Calculated properties

With r2SCAN+rVV10, we obtain for LiNiO2 (P21/c) (remark: the magnetic order is undecided) a magnetic moment of 1.0 μB/formula unit.